{"formula": "Zr3Ni3Bi4", "sg": "I-43d", "xc": "HSE06", "calculated band gap [eV]": 0.6}
{"formula": "LiAuGa2Te4", "sg": "I-42m", "xc": "r2SCAN+rVV10", "density [g/cm³]": 6.08, "energy above competing phases [meV/atom]": 45, "cohesive energy [eV/atom]": 3.13}